| compound | space group | functional | result |
|---|---|---|---|
| CaZn₆Si₂ | No. 123 | r2SCAN | plasma frequency 5.98 eV; rms Fermi velocity 9.67 ×10⁵ m/s; resistivity times mean free path 14.3 ×10⁻¹⁶ Ω m²; lowest plasma frequency 5.65 eV; highest plasma frequency 6.59 eV; resistivity times mean free path along best axis 11.7 ×10⁻¹⁶ Ω m² |
| Sr₂PtBi₂ | No. 12 | r²SCAN+rVV10 | plasma frequency 2.43 eV; rms Fermi velocity 4.38 ×10⁵ m/s; resistivity times mean free path 39.7 ×10⁻¹⁶ Ω m²; lowest plasma frequency 1.94 eV; highest plasma frequency 2.96 eV; resistivity times mean free path along best axis 28.6 ×10⁻¹⁶ Ω m² |
| Zn2SnSb2 | I4cm | r²SCAN+rVV10 | plasma frequency 2.65 eV; rms Fermi velocity 5.85 ×10⁵ m/s; resistivity times mean free path 45.2 ×10⁻¹⁶ Ω m²; lowest plasma frequency 2.56 eV; highest plasma frequency 2.84 eV; resistivity times mean free path along best axis 39.7 ×10⁻¹⁶ Ω m² |
| Ti₄V₂Ga₃C₃ | No. 15 | r2SCAN | plasma frequency 2.31 eV; rms Fermi velocity 2.40 ×10⁵ m/s; resistivity times mean free path 25.4 ×10⁻¹⁶ Ω m²; lowest plasma frequency 1.91 eV; highest plasma frequency 2.53 eV; resistivity times mean free path along best axis 23.3 ×10⁻¹⁶ Ω m² |
| Y₄CoPd₃ | No. 25 | r2SCAN | plasma frequency 3.18 eV; rms Fermi velocity 3.61 ×10⁵ m/s; resistivity times mean free path 19.1 ×10⁻¹⁶ Ω m²; lowest plasma frequency 1.31 eV; highest plasma frequency 4.01 eV; resistivity times mean free path along best axis 12.4 ×10⁻¹⁶ Ω m² |
| DyCoC2 | Amm2 | r2SCAN | plasma frequency 2.15 eV; rms Fermi velocity 2.51 ×10⁵ m/s; resistivity times mean free path 28.6 ×10⁻¹⁶ Ω m²; lowest plasma frequency 2.03 eV; highest plasma frequency 2.36 eV; resistivity times mean free path along best axis 22.2 ×10⁻¹⁶ Ω m² |
| Bi3SbTe2 | C2/c | r²SCAN+rVV10 | plasma frequency 6.84 eV; rms Fermi velocity 9.24 ×10⁵ m/s; resistivity times mean free path 10.6 ×10⁻¹⁶ Ω m²; lowest plasma frequency 5.60 eV; highest plasma frequency 7.80 eV; resistivity times mean free path along best axis 8.55 ×10⁻¹⁶ Ω m² |
| Au7InGe2 | I4/mmm | r2SCAN | plasma frequency 6.88 eV; rms Fermi velocity 9.97 ×10⁵ m/s; resistivity times mean free path 10.7 ×10⁻¹⁶ Ω m²; lowest plasma frequency 6.51 eV; highest plasma frequency 7.06 eV; resistivity times mean free path along best axis 10.4 ×10⁻¹⁶ Ω m² |
| LaYRuCu | No. 216 | r2SCAN | plasma frequency 4.70 eV; rms Fermi velocity 5.25 ×10⁵ m/s; resistivity times mean free path 12.2 ×10⁻¹⁶ Ω m² |
| FeCoPt₂ | No. 139 | r2SCAN | plasma frequency 6.25 eV; rms Fermi velocity 6.82 ×10⁵ m/s; resistivity times mean free path 10.5 ×10⁻¹⁶ Ω m²; lowest plasma frequency 6.13 eV; highest plasma frequency 6.30 eV; resistivity times mean free path along best axis 10.3 ×10⁻¹⁶ Ω m² |
| Sc₂PtZn₁₆ | No. 160 | r2SCAN | plasma frequency 3.44 eV; rms Fermi velocity 4.41 ×10⁵ m/s; resistivity times mean free path 20.3 ×10⁻¹⁶ Ω m²; lowest plasma frequency 3.22 eV; highest plasma frequency 3.85 eV; resistivity times mean free path along best axis 16.4 ×10⁻¹⁶ Ω m² |
| Ti4C2SbSe | P-6m2 | r2SCAN | plasma frequency 3.85 eV; rms Fermi velocity 4.27 ×10⁵ m/s; resistivity times mean free path 15.6 ×10⁻¹⁶ Ω m²; lowest plasma frequency 2.73 eV; highest plasma frequency 4.30 eV; resistivity times mean free path along best axis 12.3 ×10⁻¹⁶ Ω m² |
| TiV2Ga | Ama2 | r2SCAN | plasma frequency 1.77 eV; rms Fermi velocity 1.50 ×10⁵ m/s; resistivity times mean free path 25.6 ×10⁻¹⁶ Ω m²; lowest plasma frequency 1.66 eV; highest plasma frequency 1.86 eV; resistivity times mean free path along best axis 23.5 ×10⁻¹⁶ Ω m² |
| YMgPtAg | No. 216 | r2SCAN | plasma frequency 6.16 eV; rms Fermi velocity 6.89 ×10⁵ m/s; resistivity times mean free path 9.50 ×10⁻¹⁶ Ω m² |
| SrScZn₂ | No. 123 | r2SCAN | plasma frequency 4.03 eV; rms Fermi velocity 4.33 ×10⁵ m/s; resistivity times mean free path 14.3 ×10⁻¹⁶ Ω m²; lowest plasma frequency 1.71 eV; highest plasma frequency 4.79 eV; resistivity times mean free path along best axis 10.4 ×10⁻¹⁶ Ω m² |
| Sc₄RhPd₂Ag | No. 166 | r2SCAN | plasma frequency 5.11 eV; rms Fermi velocity 5.80 ×10⁵ m/s; resistivity times mean free path 11.5 ×10⁻¹⁶ Ω m²; lowest plasma frequency 4.98 eV; highest plasma frequency 5.17 eV; resistivity times mean free path along best axis 11.3 ×10⁻¹⁶ Ω m² |
| Mg₈Pd₂Ga | No. 8 | r2SCAN | plasma frequency 5.08 eV; rms Fermi velocity 8.23 ×10⁵ m/s; resistivity times mean free path 16.6 ×10⁻¹⁶ Ω m²; lowest plasma frequency 4.26 eV; highest plasma frequency 5.50 eV; resistivity times mean free path along best axis 14.1 ×10⁻¹⁶ Ω m² |
| Rh3Zn2In2 | C2/m | r2SCAN | plasma frequency 5.09 eV; rms Fermi velocity 6.15 ×10⁵ m/s; resistivity times mean free path 12.4 ×10⁻¹⁶ Ω m²; lowest plasma frequency 3.90 eV; highest plasma frequency 5.78 eV; resistivity times mean free path along best axis 10.6 ×10⁻¹⁶ Ω m² |
| Hf6N | P-31c | r2SCAN | plasma frequency 2.36 eV; rms Fermi velocity 2.51 ×10⁵ m/s; resistivity times mean free path 24.3 ×10⁻¹⁶ Ω m²; lowest plasma frequency 2.01 eV; highest plasma frequency 2.93 eV; resistivity times mean free path along best axis 15.8 ×10⁻¹⁶ Ω m² |
| Ti₃InAl₂ | No. 123 | r2SCAN | plasma frequency 4.21 eV; rms Fermi velocity 4.01 ×10⁵ m/s; resistivity times mean free path 11.6 ×10⁻¹⁶ Ω m²; lowest plasma frequency 2.32 eV; highest plasma frequency 4.89 eV; resistivity times mean free path along best axis 8.61 ×10⁻¹⁶ Ω m² |
| Li₃Pd₄Ge | No. 139 | r2SCAN | plasma frequency 5.34 eV; rms Fermi velocity 7.12 ×10⁵ m/s; resistivity times mean free path 14.3 ×10⁻¹⁶ Ω m²; lowest plasma frequency 5.26 eV; highest plasma frequency 5.50 eV; resistivity times mean free path along best axis 13.4 ×10⁻¹⁶ Ω m² |
| Sr₃Zn₂In₃ | No. 63 | r2SCAN | plasma frequency 3.02 eV; rms Fermi velocity 3.80 ×10⁵ m/s; resistivity times mean free path 22.9 ×10⁻¹⁶ Ω m²; lowest plasma frequency 2.23 eV; highest plasma frequency 3.94 eV; resistivity times mean free path along best axis 13.4 ×10⁻¹⁶ Ω m² |
| Y₂Rh₁₂Sb₇ | No. 147 | r2SCAN | plasma frequency 2.14 eV; rms Fermi velocity 2.08 ×10⁵ m/s; resistivity times mean free path 25.8 ×10⁻¹⁶ Ω m²; lowest plasma frequency 1.87 eV; highest plasma frequency 2.59 eV; resistivity times mean free path along best axis 18.8 ×10⁻¹⁶ Ω m² |
| La₃IrPt₂ | No. 12 | r2SCAN | plasma frequency 4.23 eV; rms Fermi velocity 5.74 ×10⁵ m/s; resistivity times mean free path 16.9 ×10⁻¹⁶ Ω m²; lowest plasma frequency 3.40 eV; highest plasma frequency 5.47 eV; resistivity times mean free path along best axis 10.8 ×10⁻¹⁶ Ω m² |